| crystal | symmetry | case | theory | remark | result |
|---|---|---|---|---|---|
| Sc5ZrRh4 | P4/mmm | - | GAM | - | DOS near E_F (about ±0.4 eV) 0.707 states/eV per atom |
| NaMoTl2F6 | Fm-3m | (111)-plane biaxial strain: +2% | LDA (VWN) | - | maximum atom-resolved spin moment 1.937 μB |
| CsAs2Se3 | Pnma | I-on-Se substitution (I_Se), 4c site at fractional coordinates (0.09, 0.25, 0.59), growth optimized for forming this defect | r2SCAN+rVV10 with HSE06 band edges | - | defect formation energy at the valence band maximum (q = +1) 0.05 eV; defect formation energy at the valence band maximum (q = 0) 1.26 eV; defect formation energy at the valence band maximum (q = -1) 2.62 eV |
| ZnFe(CO3)2 | P-1 | calculated at 300 K | r2SCAN+U | - | 50% thermal conductivity accumulation frequency at 100 nm grain size 104 cm^-1; 90% thermal conductivity accumulation frequency at 100 nm grain size 249 cm^-1 |
| KNd2CuS4 | Cmcm | - | r²SCAN | - | hole eff. mass (a direction) 0.60 m_0; hole effective mass along [001] 1.8 m_0; hole effective mass along [010] 6.4 m_0 |
| ZnSO4·H2O | C2/c | (010) surface, ending in half a plane of Zn over 2 O | r²SCAN | - | E_surf 0.56 J/m² |
| gallium phosphide/AlxGa1−xP (x = 0.25) heterojunction, strained to GaP (001) | - | - | HSE06 + spin-orbit coupling | - | ΔE_c (Al0.25Ga0.75P relative to GaP) -0.139 eV; ΔE_v (GaP relative to Al0.25Ga0.75P) 0.147 eV; calculated E_g(GaP) 2.218 eV; calculated E_g(Al0.25Ga0.75P) 2.226 eV |
| rhombohedral ZnPtF6 (01-12) deposited on orthorhombic platinum tetrafluoride (100) | - | - | r2SCAN+rVV10 with HSE06 band edges | - | ΔE_v (ZnPtF6 relative to PtF4) -1.07 eV; ΔE_c (ZnPtF6 relative to PtF4) -0.10 eV |
| film of rhombohedral thallium bismuth telluride (10-14) on c-BN (110) | - | - | r2SCAN+rVV10 | - | ideal work of separation 0.346 J/m²; shortest interatomic distance across the interface 3.23 Å; interface dipole 0.0949 eV |
| LaTeF | P4/nmm | - | r²SCAN | - | calculated energy band gap 1.08 eV |
| a-Hf2P2O9 on a 4H-SiC substrate | - | - | r2SCAN with hybrid band edges | a learned potential made the glass; this method failed a lab check: barrier for electrons | conduction-band offset ΔE_c (Hf2P2O9 relative to 4H-SiC) 2.711 eV |
| CaBiO3 | P21/c | - | r²SCAN | - | ΔE_f -2.00 eV atom⁻¹ |
| phase III thallium(I) nitrate (010) surface | - | terminated by a half layer of Tl, with O, N2O4, O, 2 Tl and O beneath, from the bulk band edges | r²SCAN | - | valence band maximum below the vacuum level 6.15 eV |
| Ga7AlTe3Se5 | P3m1 | +1.5% biaxial strain in (0001), no Poisson relaxation | HSE06+D3(BJ) | - | calculated energy band gap 1.07 eV |
| Y2IrPt3Ga4 | P-4m2 | - | r²SCAN | - | unscreened free-carrier plasma energy ħω_p 4.49 eV; minimum unscreened plasma energy over polarizations 3.81 eV; lowest volume plasmon energy E_p 14.50 eV; LSPR quality factor −ε′/ε″ (λ = 633 nm) 0.14; absorptance averaged over the solar spectrum in the opaque limit 40 %; T_vis of a 10 nm film 30 % |
| La6Zn5Bi | Cmmm | - | r²SCAN | - | product of resistivity and electron mean free path along the least favourable axis 36.4 ×10⁻¹⁶ Ω m² |
| Cd2HfZn3 | P4/mmm | - | r²SCAN | - | mass per unit volume 9.403 g/cm3; average nearest-neighbor distance ⟨d_NN⟩ 2.854 Å; unit cell dimension a 3.110 Å; unit cell dimension c 10.95 Å; mean distance between the cadmium site and the 14 closest atoms 3.040 Å |
| amorphous As-Te-Ge-Se (27 at.% Te, 24 at.% Ge and 8 at.% Se, balance As) | - | - | r2SCAN+rVV10 | a learned potential made the glass; this method failed its lab check; its conductivities tend to be low | thermal conductivity at 100 K from Allen-Feldman theory 0.136 W/(m K); thermal conductivity at 150 K from Allen-Feldman theory 0.143 W/(m K); thermal conductivity at 200 K from Allen-Feldman theory 0.147 W/(m K); thermal conductivity at 250 K from Allen-Feldman theory 0.148 W/(m K); thermal conductivity at 400 K from Allen-Feldman theory 0.150 W/(m K); thermal conductivity at 500 K from Allen-Feldman theory 0.150 W/(m K) |
| amorphous InGaZnO4 | - | S-on-O substitution (S_O), ⟨…⟩ over sites | HSE | this method missed its lab check; a learned potential made the glass | vertical defect level above E_v, charge state +1 to 0 1.93 eV; vertical charge transition level below the CBM, charge +1 to 0 0.76 eV |
| Fe2IrPt9 | P4/mmm | - | r²SCAN | - | density of states at the Fermi energy including spin-orbit interaction 0.94 per eV per atom; atomization energy per atom with SOC 5.31 eV atom⁻¹ |
| NaLiAg2HfS4 | P-42m | +2% biaxial strain in the (001) plane | GGA-PBEsol | - | cell volume per atom 24.7 Å³ per atom |
| Ba2TiTaO6 | Fm-3m | - | SevenNet-0 (machine-learned potential) | - | longitudinal wave velocity of the polycrystalline aggregate 5.986 km s⁻¹; v_t (polycrystal) 3.313 km s⁻¹; θ_D from elastic constants 459.0 K |
| Ba3SrC6 | P21 | - | r2SCAN+rVV10 | - | K_0 54 GPa |
| Li2NaInCl6 | R3 | - | GGA-PBEsol | - | ΔE_f -1.59 eV atom⁻¹ |